According to HSE06, a Li interstitial defect next to substitutional Ca on the Ga site (Li_i–Ca_Ga) in beta-Ga2O3 (remark: shallow levels aren't counted) has a highest stable charge state of 1 e and a most negative stable charge state of 0 e.